Ag2MgCdI6 [R3], ion: Mn2+ / r2SCAN+U, scaled to measurement / r²SCAN+U emission energy E_em of Mn²⁺ 1.81 eV
CuMgCl3 [P21/m] / r2SCAN+rVV10 / n-type DOS effective mass 0.37 m_0 / N_c at 300 K 5.7e+18 cm⁻³ / energy distance from the lowest conduction band to the next 1.15 eV / m_h 3.4 m_0 / hole density-of-states effective mass 4.7 m_0 / valence-band effective DOS at 300 K 2.6e+20 cm⁻³
PtVSe5 [Cmcm] / r2SCAN+rVV10 / spectral reflectance R(λ) at 450 nm 47 % / spectral reflectance R(λ) at 550 nm 45 % / spectral reflectance R(λ) at 633 nm 44 % / spectral reflectance R(λ) at 650 nm 45 %
Ni3Rh3Cu [P63/m] / DFT-r2SCAN / on-site magnetic moment m_Ni 0.98 Bohr magnetons / on-site magnetic moment m_Rh 1.05 Bohr magnetons / on-site magnetic moment m_Cu 0.16 Bohr magnetons
YbCuBi [P63mc] / DFT-r2SCAN / Yb 5d PDOS at E_F (states/eV/Yb atom) 0.16 / Yb 4f PDOS at E_F (states/eV/Yb atom) 0.22 / Cu 3d PDOS at E_F (states/eV/Cu atom) 0.029 / Bi 6s PDOS at E_F (states/eV/Bi atom) 0.005 / Bi 6p PDOS at E_F (states/eV/Bi atom) 0.080
alpha-titanium sesquioxide / PBE0 / theoretical electronic band gap 2.50 eV; vs expt.: band gap 0.1 eV (α, approximate value)
K2UO4 [I4/mmm], Nb on U's site / r2SCAN with HSE06 band edges (remark: further charges may be stable) / ZPL (e⁻ capture at q = 0) 2.53 eV / E_rel (e⁻ capture at q = 0) 1.27 eV / avg. phonon energy (e⁻ capture at q = 0) 47 meV / lower bound to the Huang-Rhys S factor for electron capture at a centre in charge state 0 27.0 / classical barrier for nonradiative electron capture in the 0 charge state 0.31 eV / emission maximum assuming radiative electron capture by a center of charge 0 1.26 eV
Ni3AuSn6 [R-3m] / DFT-r2SCAN / shortest Ni–Sn distance 2.62 Å / shortest Ni–Au distance 2.65 Å
SrMg5Bi4 [P-3m1], at 300 K / r2SCAN+rVV10 / κ_L along a in a single 100 nm grain 1.1 W/mK / κ_L ∥ b (within one 100 nm grain) 1.1 W/mK / intragranular κ_lat along the c axis (grain size 100 nm) 0.85 W/mK
Zr5Rh4Cu [P4/mmm] / DFT-r2SCAN / shortest Zr–Rh distance 2.82 Å / shortest Zr–Cu distance 2.83 Å
HgC3NH4Br2 [P-1] / r2SCAN+rVV10 / n-type DOS effective mass 3.2 m_0 / N_c at 300 K 1.5e+20 cm⁻³ / energy distance from the lowest conduction band to the next 0.05 eV / m_h 1.3 m_0 / hole density-of-states effective mass 1.8 m_0 / valence-band effective DOS at 300 K 6.3e+19 cm⁻³
AlP (110) (F-43m) on a GaP (110) (F-43m) substrate / r2SCAN+rVV10 with HSE06 band edges / VBO (film − the substrate) -0.66 eV / CBO (film − the substrate) -0.61 eV; vs expt.: the interface of AlP with GaP (zincblende): valence band offset 0.55 eV (GaP's edge is the higher)